Simulation summary

Within PET-OMat-S (machine-learned potential), Cu₂NiFe (space group P4mm) is found to have an average volume per atom of 11.5 Å3/atom.
NaInO₂ (sodium indate) (space group P6₃/mmc) was studied in vdW-DF-cx, where its average volume per atom equals 12.9 Å3/atom.
Within r2SCAN, Cr₂GeVS₆ (space group R3) is found to have an EFG tensor eigenvalue Vzz for Ge of 1.08 ×10²¹ V/m², a Ge quadrupolar asymmetry parameter ηQ of 0.61, a magnitude of the Ge quadrupole coupling constant of 5.13 MHz, a highest NQR transition frequency for Ge of 0.828 MHz, an EFG tensor eigenvalue Vzz for V of 0.69 ×10²¹ V/m² and a V quadrupolar asymmetry parameter ηQ of 0.59.
Within r²SCAN+rVV10, KRaP (space group Pnma) is found to have an average Bader volume of K of 24.8 Å³, an average Bader volume of Ra of 39.6 Å³ and an average Bader volume of P of 53.2 Å³.
Ga₄Ir₅Co (space group P4/mmm) was studied in r2SCAN, where its computed E_gap with SO coupling equals 0.00 eV.
Within r2SCAN, pyrochlore Ru₂Cd₂O₇ is found to have an average volume per atom of 11.8 Å3/atom.
Within r2SCAN, GaInCu₂O₄ (space group Pnnm) is found to have an effective mass of electrons of 0.49 m_e.
CuSeO₃ (cupric selenite) (space group P2₁/m) was studied in r²SCAN+U+rVV10, where its average copper spin moment with its induced spin polarisation included equals 1 Bohr magnetons.
Dy6Zn23 (space group Fm-3m) was studied in r2SCAN, where its interband ε2 at 3 eV equals 18 and its interband ε2 at 5 eV equals 5.9.
Within r2SCAN, Al₁₀Ru₂U (space group Cmcm) is found to have an elastic constant C44 of 69.6 GPa, an elastic constant C55 of 68.7 GPa and an elastic constant C66 of 67.0 GPa.
Ir₅Rh₆Ni (space group Cmmm) was studied in r2SCAN, where its interband ε2 at 0.5 eV equals 306, its interband ε2 at 0.75 eV equals 127, its interband ε2 at 1 eV equals 74, its interband ε2 at 1.25 eV equals 55, its interband ε2 at 1.5 eV equals 48 and its interband ε2 at 2 eV equals 35.
Within r²SCAN+rVV10, P63/mmc Ti2GaN(0001) on P21/c Pd7Se2(100) is found to have a work of interfacial separation of 4.36 J/m^2, a shortest nearest-neighbor distance across the interface of 2.52 Å and a contact potential difference Φ(Ti₂GaN) − Φ(Pd₇Se₂) of -0.26 eV.